1. NaBGeO4 [I-4], (100) surface, 9.6 Å film: vdW-DF-cx (remark: doubtful: it includes the strain energy of another functional's geometry) surface energy σ 1.5 J m⁻²
2. Pd6AgSb [P4/mmm]: r2SCAN meta-GGA smallest palladium–palladium separation d_min 2.78 angstrom, dNN(Pd–Ag) 2.80 angstrom, dNN(Pd–Sb) 2.80 angstrom
3. B6C2F12 [R-3]: HSE06 hybrid DFT calculated direct band gap 8.32 eV
4. thenardite-type silver sulfate: r2SCAN meta-GGA modulus of rigidity 11.1 GPa, E-modulus 31.6 GPa, transverse contraction ratio 0.42, mass density 5.41 g cm⁻³, bulk modulus 64.1 GPa, A^U 1.0 [measured: density 5450 kg/m³ (302 K)]